Simulation summary

At the PBE+D3(BJ) level, indium monosulfide (space group P-6m2) shows a unit cell volume (8 atoms) of 209.4 Å³ and a volume per atom of 26.18 Å³. According to vdW-DF3-opt2, ZnGeSe (space group P3m1) has a unit cell volume of 59.32 Å³ and a number of atoms in the cell of 3.